First-principles data

Within r²SCAN, Sr5Zn2Al (No. 140) is found to have a cell volume of 1165 Å³ and a number of atoms in the cell of 32.